DFT results

DFT-r2SCAN run on Ba2CrF6 in Cmce finished: total spin moment per formula unit = 4.00 μB
DFT-r2SCAN run on FeNi3 in No. 123 (remark: not the ground state) finished: total magnetic moment = 0.66 μB per formula unit
r2SCAN+rVV10 run on BeB2Te4 in No. 82 finished: magnetic moment = 0.00 μB/formula unit
DFT-r2SCAN run on SrMn2As2 in No. 164 (remark: not the ground state) finished: magnetic moment = 6.59 μB per formula unit
PBE+rVV10L run on K3FeF6 in No. 225 (remark: other calculations of this phase find no net moment) finished: magnetic moment = 5.0 μB/formula unit
r2SCAN+U run on AgNiF3 in Cmcm finished: magnetic moment = 0.00 μB/formula unit
DFT-r2SCAN run on Ti2O3 in No. 229 finished: magnetic moment = 0.00 μB/formula unit
DFT-r2SCAN run on KVN2 in No. 61 finished: total spin moment = 0.00 μB per formula unit
r2SCAN+rVV10 run on NaGaCl4 in P212121 finished: total spin moment per formula unit = 0.00 μB
DFT-PBE run on Ta4VB4 in No. 65 finished: net moment per formula unit = 0.00 μB
DFT-r2SCAN run on ErS2 in No. 14 (remark: 4f moments left out) finished: total magnetic moment = 0.00 μB per formula unit
DFT-PBE run on Ni3Al4 in P4/mmm finished: total magnetic moment per formula unit = 0.00 μB
DFT-r2SCAN run on RuIrZn2 in Fm-3m finished: total magnetic moment = 1.3 μB per formula unit
r2SCAN+rVV10 run on Ba2Sr6LaAsS8 in No. 136 finished: magnetic moment = 0.00 μB per formula unit
DFT-r2SCAN run on Ni8Cu in No. 139 finished: total spin moment per formula unit = 5.66 μB
r2SCAN+rVV10 run on Ni3SeO8 in No. 166 (remark: the magnetic order is undecided) finished: total spin moment = 0.27 μB/formula unit
DFT-r2SCAN run on Hf4SiC2 in No. 63 finished: magnetic moment per formula unit = 0.00 μB
DFT-r2SCAN run on EuZnGaO4 in No. 160 (remark: the magnetic order is undecided) finished: total magnetic moment = 6.00 μB per formula unit
DFT-r2SCAN run on NaSnAs in No. 186 finished: magnetic moment = 0.00 μB per formula unit
DFT-r2SCAN run on V5Si3B in P63/mcm finished: total spin moment per formula unit = 0.00 μB
DFT-r2SCAN run on SrLaAl6 in No. 38 finished: magnetic moment = 0.00 μB/formula unit
DFT-HSE06 run on TaMnPt6 in No. 123 finished: total magnetic moment per formula unit = 5.35 μB
DFT-r2SCAN run on Ca7Y in Fm-3m finished: net moment = 0.00 μB/formula unit
r2SCAN+U run on Ba2Mg2MnF10 in No. 12 finished: total spin moment per formula unit = 5.00 μB